| Crystal | Space group | Theory | Result |
|---|---|---|---|
| Zn₂La₂CuAgP₄ | Cm, no. 8 | DFT-r2SCAN | unit cell volume (20 atoms) 403.2 Å³ |
| Li₈IrO₆ | P6₃cm, no. 185 | MACE-MPA-0 (machine-learned potential) | cell volume 301.1 Å³; number of atoms in the cell 30 |